Computed values

* SnFeMnSe₃ (#63): r²SCAN+rVV10 largest atomic moment 4.28 μB, magnetisation 0.09 T, size of the spin polarisation at Fermi level 100 %, lead of parallel spins over the best other order -183 meV per magnetic atom
* VTi₄Ge₃ (#162): r2SCAN meta-GGA largest atomic moment 0.66 μB, magnetisation 0.05 T, size of the spin polarisation at Fermi level 0.00 %, lead of parallel spins over the best other order 6 meV per magnetic atom
* GeRu2O7 (Fmmm): r²SCAN+rVV10 largest atomic moment 1.15 μB, magnetisation 0.00 T, lead of parallel spins over the best other order -234 meV per magnetic atom
* CuCaO₂ (#178): r²SCAN+U largest atomic moment 0.60 μB, magnetisation 0.00 T, lead of parallel spins over the best other order -122 meV per magnetic atom; vs expt.: CuCaO2 (P4/mmm): ordered moment = 0.51 μB (for Cu)
* Rh₃Si (#51): r2SCAN meta-GGA (remark: the magnetic order is undecided) largest atomic moment 0.77 μB, magnetisation 0.24 T, size of the spin polarisation at Fermi level 20 %, lead of parallel spins over the best other order 0.1 meV per magnetic atom
* Mn₇FeO₁₈N (#1): r²SCAN+U largest atomic moment 3.89 μB, magnetisation 0.00 T, lead of parallel spins over the best other order -27 meV per magnetic atom
* WSn₁₁S₂₄ (#148): HSE06+D3 largest atomic moment 1.03 μB, magnetisation 0.00 T
* FeCoS₄ (#14): r2SCAN meta-GGA largest atomic moment 1.10 μB, magnetisation 0.14 T, size of the spin polarisation at Fermi level 100 %, lead of parallel spins over the best other order 18 meV per magnetic atom
* NiGa7Si8O28 (P1): r2SCAN meta-GGA largest atomic moment 1.96 μB, magnetisation 0.00 T, lead of parallel spins over the best other order -3 meV per magnetic atom
* Ti₂CrN₄ (#227): r2SCAN meta-GGA largest atomic moment 1.56 μB, magnetisation 0.32 T, size of the spin polarisation at Fermi level 96 %, lead of parallel spins over the best other order 4 meV per magnetic atom
* Cr₈Sr₅RbP₈ (#38): r²SCAN+rVV10 largest atomic moment 2.84 μB, magnetisation 0.00 T, size of the spin polarisation at Fermi level 0.00 %, lead of parallel spins over the best other order -186 meV per magnetic atom
* Fe₂Ba₂GeO₇ (#19): r²SCAN+U largest atomic moment 3.75 μB, magnetisation 0.00 T, lead of parallel spins over the best other order -125 meV per magnetic atom